Computed values

With HISS, we obtain for Zr5Mo in C2/m a density of states within about 0.2 eV of the Fermi energy of 0.818 states/eV per atom.
With HSE06, we obtain for a (10-10) slab of ScNiSn in P-62m (6.2 Å slab) a density of states within about 0.2 eV of the Fermi energy of 0.536 states/eV per atom.
With LDA, we obtain for Sn4SiGe5 in Imm2 (-1% biaxial strain parallel to (010)) a density of states within about 0.2 eV of the Fermi energy of 0.054 states/eV per atom, an energy relative to the unstrained structure of 2.007 meV per atom and an average in-plane stress (tensile positive) of -1.241 GPa.
With HSE06, we obtain for Ni2CuIn in P4/mmm a density of states within about 0.2 eV of the Fermi energy of 0.227 states/eV per atom and an avg. Fermi velocity v_F of 6.842 10⁵ m/s.
Calculations on NbCuAl in P4/nmm with r2SCAN yield a density of states within about 0.2 eV of the Fermi energy of 0.518 states/eV per atom, an intraband plasma frequency ω_p (isotropic average) of 4.606 eV, an in-plane Drude plasma frequency of 5.201 eV, a ħω_p,c of 3.087 eV, a ⟨ρλ⟩ (orientational average) of 11.61 10⁻¹⁶ Ω m² and an in-plane ρ_0 × λ (⊥ c) of 9.208 10⁻¹⁶ Ω m².
Calculations on TaWRu3Co3 in P4mm with rSCAN yield a density of states within about 0.2 eV of the Fermi energy of 0.782 states/eV per atom.
Calculations on SrAu2Ga2 in Fddd (on the lattice of SrRh2Ga2) with HSE06 yield a density of states within about 0.2 eV of the Fermi energy of 0.384 states/eV per atom.
With PBEsol, we obtain for TaV3CN in Imm2 (on the lattice of TaMo3CN) a density of states within about 0.2 eV of the Fermi energy of 0.964 states/eV per atom, an intraband plasma frequency ω_p (isotropic average) of 2.865 eV and a ⟨ρλ⟩ (orientational average) of 11.88 10⁻¹⁶ Ω m².